DFT results

We ran DFT-r2SCAN on Sr2MgPd4Sb3 (strontium magnesium palladium antimonide) (P-4m2) (remark: metallic, and in good metals electrons carry most of the heat) and found that its longitudinal sound speed is 3.94 km/s, its transverse sound speed is 1.81 km/s, its mean sound speed is 2.04 km/s, its Debye temperature is 214 K and its minimum lattice thermal conductivity is 0.52 W/(m K). When Cu3Zn2AsO6 (R-3c) is calculated with DFT-r2SCAN, the volume is 11.2 Å³/atom. When intermetallic DyTl (Pm-3m) is calculated with DFT-r2SCAN, the density is 11.42 g/cm³, the energy above competing phases is 16 meV/atom and the states at Fermi level is 0.69 per eV per atom. We ran r2SCAN+rVV10 on AuSeO3 (P-1) (at 300 K) and found that its lattice thermal conductivity is 3.4 W/(m K), its isotopically pure lattice thermal conductivity is 3.4 W/(m K), its lattice thermal conductivity in 100 nm grains is 2.7 W/(m K), its lattice thermal diffusivity is 1.6 mm²/s, its isochoric heat capacity is 2.08 MJ/(m³ K) and its heat capacity weighted anharmonic linewidth percent of frequency is 2.1.